First-principles data

compound	space group	functional	result
CuAgBaSb2	P4/nmm, #129	PET-MAD-S 1.6 (machine-learned potential)	unit cell volume (Z = 2) 250.7 Å³
PdV6Ta2	Immm, #71	PET-OMat-S (machine-learned potential)	conventional cell volume 264.4 Å³; number of formula units Z 2
MgCd4S5	I-4m2	GGA-PBEsol	cell volume (20 atoms) 485.0 Å³
D022 VAl3	I4/mmm	LDA	unit cell volume 112.5 Å³; number of atoms in the cell 8
ordered RuGe0.75Sn0.25	R3, #146	GGA-PBE	unit cell volume (hexagonal axes) 370.0 Å³; number of atoms in the cell 24
LiCu7Mo3O20Cl	P1, #1	HSE	unit cell volume (32 atoms) 427.2 Å³; volume per atom 13.35 Å³
Al3PAs2	I-4m2, #119	GGA-PBEsol	conventional cell volume 265.4 Å³; number of formula units Z 2
PbZnSe2	I4/mcm	PET-MAD-S 1.6 (machine-learned potential)	unit cell volume 379.0 Å³; number of atoms in the cell 16; volume per atom 23.69 Å³